Calculated properties

1. Cl1 O8 Pr3 Si2 (space group C2/c, monoclinic), at 600 K: r2SCAN Λ_median of heat-carrying phonons 4.0 nm, thermal-conductivity-weighted median phonon group velocity 2.6 km s⁻¹, median lifetime of the phonons responsible for heat conduction 1.7 ps
2. Cr1 F6 Mg1 (space group R-3, rhombohedral), at 300 K: r²SCAN+U Λ_median of heat-carrying phonons 18 nm, thermal-conductivity-weighted median phonon group velocity 3.0 km s⁻¹, median lifetime of the phonons responsible for heat conduction 5.3 ps
3. H4 K2 Mn3 O12 P4 (space group R-3m, rhombohedral), at 300 K: r²SCAN+U Λ_median of heat-carrying phonons 11 nm, thermal-conductivity-weighted median phonon group velocity 2.9 km s⁻¹, median lifetime of the phonons responsible for heat conduction 3.3 ps
4. Ba2 Co1 La2 O12 Te2 (space group R-3, rhombohedral), at 300 K: r²SCAN+U Λ_median of heat-carrying phonons 31 nm, thermal-conductivity-weighted median phonon group velocity 2.6 km s⁻¹, median lifetime of the phonons responsible for heat conduction 9.7 ps
5. Ba2 Fe1 O6 Ru1 (space group Fm-3m, cubic), at 300 K: r²SCAN+U Λ_median of heat-carrying phonons 14 nm, thermal-conductivity-weighted median phonon group velocity 3.1 km s⁻¹, median lifetime of the phonons responsible for heat conduction 5.5 ps
6. Al1 O6 Sc1 Te1 (space group P-31c, trigonal), at 600 K: r2SCAN Λ_median of heat-carrying phonons 20 nm, thermal-conductivity-weighted median phonon group velocity 4.0 km s⁻¹, median lifetime of the phonons responsible for heat conduction 4.5 ps
7. B7 Fe3 O14 (space group Cc, monoclinic), at 300 K: r²SCAN+U Λ_median of heat-carrying phonons 120 nm, thermal-conductivity-weighted median phonon group velocity 4.6 km s⁻¹, median lifetime of the phonons responsible for heat conduction 20 ps
8. Mg2NiWO6 (space group R3), at 600 K: r²SCAN+U Λ_median of heat-carrying phonons 25 nm, thermal-conductivity-weighted median phonon group velocity 3.6 km s⁻¹, median lifetime of the phonons responsible for heat conduction 5.7 ps